First-principles data

According to r²SCAN, orthorhombic GaTeBr (Pmn2_1) has a λ (r2SCAN, electron doping of 0.05 e/atom) of 1.12, a r2SCAN logarithmically averaged phonon energy ħω_log with 0.05 added electrons per atom of 7.6 meV, a r2SCAN-based critical temperature for superconductivity in anisotropic theory under n-type doping of 0.05 electrons per atom of 7.7 K and a SC transition temperature (r2SCAN, electron-doped, 0.05 e⁻/atom) of 7.7 K.